At the r2SCAN-L level, Nb2Ni3Co in R-3m (at 7.5 GPa) shows a density of states within about 0.2 eV of the Fermi level of 1.565 states/eV per atom.
At the GGA-PBEsol level, B2 PdCu in Pm-3m shows a density of states within about 0.2 eV of the Fermi level of 0.994 states/eV per atom and a mean Fermi velocity of 3.098 10⁵ m/s.
According to GGA-PBEsol, monoclinic Sc₂Mn₂CSi₂ in No. 12 (ferromagnetically ordered) has a density of states within about 0.2 eV of the Fermi level of 0.608 states/eV per atom, a spin polarisation near the Fermi level of 27.24 % and a largest spin moment on one atom of 0.712 μB.
According to r2SCAN+SOC, orthorhombic Hf₅ZrC₂P₂ in No. 38 has a density of states within about 0.2 eV of the Fermi level of 0.338 states/eV per atom.
At the BLYP level, tetragonal Mg₅PdGa in No. 123 shows a density of states within about 0.2 eV of the Fermi level of 0.349 states/eV per atom.
At the SCAN level, monoclinic ZrTaTiSi₆ in No. 3 shows a density of states within about 0.2 eV of the Fermi level of 0.282 states/eV per atom.
At the v2-sregTM level, the (010) surface of Zn3In in Cmcm (12.6 Å film) shows a density of states within about 0.2 eV of the Fermi level of 0.312 states/eV per atom.
At the WC level, Pd3Cu3Au2 in Cmmm (+1% biaxial strain in the (001) plane) shows a density of states within about 0.2 eV of the Fermi level of 0.465 states/eV per atom, an energy relative to the unstrained cell of 1.371 meV/atom and a mean in-plane stress, positive in tension of 1.205 GPa.
At the DFT-LDA level, tetragonal MgZr₄Ag in No. 123 shows a density of states within about 0.2 eV of the Fermi level of 0.906 states/eV per atom.
According to r²SCAN, tetragonal ScNi₂Ge₂ in No. 139 has a density of states within about 0.2 eV of the Fermi level of 0.706 states/eV per atom.
At the GGA-PBEsol level, the (10-10) surface of Zr3Co2Cu3 in P-62m (17.0 Å film) shows a density of states within about 0.2 eV of the Fermi level of 0.909 states/eV per atom.
According to r²SCAN, hexagonal WCo₅ in No. 189 has a density of states within about 0.2 eV of the Fermi level of 0.943 states/eV per atom, a spin polarisation near the Fermi level of -36.13 % and a largest spin moment on one atom of 1.367 μB.